Calculated properties

SbTaO$_{4}$ in Cmc2$_{1}$, orthorhombic by SevenNet-0+D3(BJ) (machine-learned potential) => conventional cell volume (Z = 4) 330.9 Å³, volume per atom 13.79 Å³
AlInLaGe$_{2}$ in P3m1, trigonal by DFT-HSE06 => volume of the conventional unit cell (Z = 1) 121.6 Å³
tolovkite (IrSbS) in P213 by r2SCAN+rVV10 => cell volume (Z = 4) 221.8 Å³
ScCoCu$_{2}$O$_{5}$ in C2/m, monoclinic by r2SCAN+U => conventional cell volume (36 atoms) 398.2 Å³, volume per atom 11.06 Å³
Al$_{3}$Zr$_{2}$Ge in Pmm2, orthorhombic by HSE12s => cell volume (6 atoms) 107.9 Å³, volume per atom 17.99 Å³
Cu3Au-type PbPd$_{3}$ by DFT-r2SCAN => volume of the unit cell 67.48 Å³, number of atoms in the cell 4
Fe$_{3}$Mn$_{3}$CaP$_{4}$ in P-6m2, hexagonal by DFT-PBE => unit cell volume (Z = 1) 136.7 Å³
CuRh$_{3}$Ca$_{4}$H$_{12}$ in Im-3m, cubic by DFT-r2SCAN => volume of the unit cell (40 atoms) 383.6 Å³, volume per atom 9.590 Å³